DFT results

Compound & Symmetry & Functional & Formation energy [eV/atom] \\
\hline
Zn$_{3}$S$_{2}$Te & Imm2 & PBEsol & -0.65 \\